Simulation summary

HP-clinoenstatite MgSiO3(1 1 0) surface, terminated by O over Mg, from the bulk band edges | HSE06 | surface electron affinity (EA) 1.9 eV
TaHfSc2N4 [No. 10] | r2SCAN | 44 component of the elastic stiffness tensor in Voigt notation 193 GPa | 55 component of the elastic stiffness tensor in Voigt notation 195 GPa | 66 component of the elastic stiffness tensor in Voigt notation 179 GPa | 15 component of the elastic stiffness tensor in Voigt notation -29.2 GPa | 25 component of the elastic stiffness tensor in Voigt notation 30.9 GPa | 35 component of the elastic stiffness tensor in Voigt notation -1.1 GPa
MgGe0.625Ti0.375O3 [No. 148], random-alloy phase | r2SCAN | enthalpy of mixing 14.4 meV atom⁻¹ | solid-solution interaction parameter W 0.307 eV per shared site | mass density 4.55 g/cm³ | relative volume deviation from Vegard's law 0.1 %
Sr8P5Se [No. 82] | r²SCAN+rVV10 | resistivity × MFP, worst axis 51.9 ×10⁻¹⁶ Ω m²
CuMgVO4 [Cmcm] | r²SCAN+SOC (remark: The undoped crystal's own electrons and holes change the coefficient by 10 μV/K or more up to 10¹⁸ per cm³ at 900 K, and the second set's often at heavier doping and lower temperature too. Those values hang on the gap, and on giving electrons and holes the same relaxation time. r2SCAN usually makes a gap too narrow. HSE06 gives these bands a gap of 2.62 eV) | σaa/τ at zero doping and T = 600 K 2.2e-05 ×10¹⁸ per Ω m s | σaa/τ at zero doping and T = 900 K 0.0025 ×10¹⁸ per Ω m s | intrinsic electrical conductivity in the b direction divided by the relaxation time at 600 K 3.4e-05 ×10¹⁸ per Ω m s | intrinsic electrical conductivity in the b direction divided by the relaxation time at 900 K 0.0040 ×10¹⁸ per Ω m s | intrinsic c-axis conductivity per unit relaxation time (σc/τ) at T = 600 K 7.7e-05 ×10¹⁸ per Ω m s | intrinsic c-axis conductivity per unit relaxation time (σc/τ) at T = 900 K 0.0090 ×10¹⁸ per Ω m s
Mg5Te4S [No. 119] | r²SCAN+rVV10 | average volume per atom 31 Å3/atom
Cd2Ge2BiAs3 [No. 5] | PET-MAD-S 1.6 (machine-learned potential) | softest optical mode frequency at q = 0 (negative if unstable) 38.47 cm-1
Zr5Sb3As [No. 193] | r2SCAN | L* 75 | a* coordinate in CIELAB color space 5 | b* 7 | metric chroma C*ab 9
AuGeAs [No. 5], O incorporated on the As sublattice (OAs), in the growth that favours it most | r²SCAN with HSE06 band edges | defect formation energy at mid-gap 2.12 eV
Bi2ZnCaNa2 [No. 26] | r²SCAN+rVV10 | electronic density of states at the Fermi level N(EF) 0.003 per eV per atom
Co2Cr [No. 63] | r2SCAN | formation enthalpy 0.2 eV atom⁻¹
16H polytype of CdI2 [No. 186], atomically thin sheet, 3 layers | HLE16 | computed band gap Eg 3.3 eV [measured: bulk CdI2 (phase not stated): band gap 3.48 eV]